| crystal | symmetry | functional | result |
|---|---|---|---|
| Mg<sub>3</sub>Rh<sub>4</sub>B<sub>2</sub> | P2/m | r²SCAN | unscreened intraband plasma energy 3.94 eV; unscreened plasma energy (minimum over polarisation directions) 3.71 eV; lowest plasmon energy 15.29 eV; plasmonic figure of merit −ε′/ε″ at 633 nm 0.02; fraction of incident sunlight absorbed by an opaque specimen 43 %; visible transmittance T<sub>vis</sub> at a film thickness of 10 nm 27 % |
| Mn<sub>6</sub>GaGe | P-6m2 | r²SCAN | unscreened intraband plasma energy 2.98 eV; lowest plasmon energy 16.41 eV; fraction of incident sunlight absorbed by an opaque specimen 45 %; visible transmittance T<sub>vis</sub> at a film thickness of 10 nm 26 %; absorptive part ε<sub>2</sub> of the interband dielectric function averaged from 800 to 2500 nm 38 |